Computed values

At the DFT-PBE level, Al$_2$SbP (R$\bar{3}$m) shows a unit-cell volume (hexagonal axes) of 238.7 Å³ and a number of formula units Z of 3.
At the DFT-r2SCAN level, ZrVCo$_2$ (Pnma) shows a unit-cell volume of 222.7 Å³ and a number of formula units Z of 4.
According to DFT-r2SCAN, ThPt$_2$ (Cmcm) has a unit-cell volume of 255.7 Å³, a number of atoms in the cell of 12 and a volume per atom of 21.31 Å³.
According to DFT-PBEsol, Pd6AlBi (Amm2) has a unit-cell volume (Z = 6) of 744.6 Å³ and a volume per atom of 15.51 Å³.
At the rev-vdW-DF2 level, PdAu (R$\bar{3}$m) shows a unit-cell volume (hexagonal axes) of 97.83 Å³, a number of atoms in the cell of 6 and a volume per atom of 16.31 Å³.
According to PET-OMAD-S (machine-learned potential), AgBiO3 (C2/m) has a unit-cell volume of 302.1 Å³ and a number of formula units Z of 4.
According to PET-OMat-S (machine-learned potential), CaLa$_2$Cu (R$\bar{3}$m) has a unit-cell volume (hexagonal axes) of 400.6 Å³ and a number of atoms in the cell of 12.
At the N12 level, hcp Ru (P6$_3$/mmc) shows a unit-cell volume (2 atoms) of 26.80 Å³.
According to MACE-MPA-0 (machine-learned potential), Li$_4$CS$_6$O (P31m) has a unit-cell volume (Z = 1) of 201.0 Å³ and a volume per atom of 16.75 Å³.
According to PET-OMat-S (machine-learned potential), NaCl-type GdN has a unit-cell volume (8 atoms) of 124.2 Å³ and a volume per atom of 15.53 Å³.
At the GFN1-xTB (tight binding) level, Ga$_3$AlO$_6$ (Cm) shows a unit-cell volume (20 atoms) of 222.2 Å³ and a volume per atom of 11.11 Å³.
At the DFT-r2SCAN level, SrZnOTe (Cmcm) shows a unit-cell volume (16 atoms) of 349.9 Å³ and a volume per atom of 21.87 Å³.
At the DFT-HSE06 level, ZnBeSi$_2$N$_4$ (Pc) shows a unit-cell volume of 148.5 Å³, a number of formula units Z of 2 and a volume per atom of 9.280 Å³.
According to PET-OMat-S (machine-learned potential), Tl$_3$VSe$_4$ (I$\bar{4}$3m) has a unit-cell volume of 495.4 Å³ and a number of formula units Z of 2.
According to DFT-r2SCAN, Ag2CuSeBr2 (Imm2) has a unit-cell volume of 306.5 Å³ and a number of formula units Z of 2.
At the BEEF-vdW level, TaTiVCu (Ama2) shows a unit-cell volume (Z = 4) of 244.0 Å³ and a volume per atom of 15.25 Å³.